tetragonal Ni2CoSb (P4/mmm) | r2SCAN | interband ε2 (3 eV) 11 | interband ε2 (5 eV) 9.0
tetragonal hafnium titanate (I4_1/a), n-type carriers | r2SCAN with spin–orbit coupling | Seebeck coefficient at 600 K (doping 1e+18 per cm³) -815 μV/K | Seebeck coefficient at 600 K (doping 1e+19 per cm³) -616 μV/K | Seebeck coefficient at 600 K (doping 1e+20 per cm³) -418 μV/K | Seebeck coefficient at 600 K (doping 1e+21 per cm³) -222 μV/K